First-principles data

crystal; space group; system; theory; work function [eV]
orthorhombic CaRuZn(001) surface; No. 74; terminated by Ca over 2 Ru; DFT-r2SCAN; 2.56